First-principles data

According to DFT (r2SCAN), KMn2PS (I4mm, #107) has a net magnetic moment μ of 0.00 μB per atom.

According to r²SCAN+rVV10, Mo2BrF5 (Cm, #8) has a highest magnetic moment on any atom of 1.22 μ_B, a saturation magnetic polarisation J_s of 0.00 T and an energy by which FM order is favored over the best competing order of -224 meV per magnetic atom.

At the DFT-PBEsol level, a nanosheet of ordered NbS0.5TeSe0.5 shows a cell parameter a of 3.430 Å, a unit cell dimension b of 6.024 Å, a ⟨d_NN⟩ of 2.566 Å, a thickness excluding van der Waals radii of 3.937 Å, an average distance from Se to its 3 nearest neighbors of 2.582 Å and an average distance from Te to its 3 nearest neighbors of 2.805 Å.

According to PBEsol+DMFT at 600 K, Mn2O(CO3) (Cc, #9) (double counting: following, kelvin: 600) has a proportion of states on the magnetic ions at the poorer edge of the DMFT band gap, defined as 0 if the gap is absent or set by a broad band of 9 %.

At the optB88-vdW level, ordered SnS0.5Se1.5 (P-3m1, #164) (P-3m1 site ordering, fraction of unlike pairs = 25%) shows a calculated band-gap energy of 0.45 eV.

According to PBE+D3(BJ), a nanosheet of ordered In0.5Ga0.5Se (P6_3mc, #186) (2L) has a cleaving energy of 0.31 J/m2.

At the DFT-PBEsol level, hexagonal tungsten carbide (P-6m2, #187) (biaxially strained by +3% in the (0001) plane, cell otherwise fixed) shows a room-temperature resistivity of 14.5 μΩ·cm. In experiments on unstrained WC (P-6m2), the resistivity is 19 μΩ cm.

According to DFT (r2SCAN), Li2NiN (lithium nickel nitride) (P6/mmm, #191) has a crystal density of 3.36 g/cm³ and a cohesive energy E_c of 3.53 eV/atom.